DFT results

At the r2SCAN + spin-orbit coupling level, Co4Ni5 (I4/m) shows a total spin magnetisation (μ₀M_spin) of 1.31 T.

According to r2SCAN + spin-orbit coupling, MoNi14Al (P4/mmm) has a total spin magnetisation (μ₀M_spin) of 0.41 T.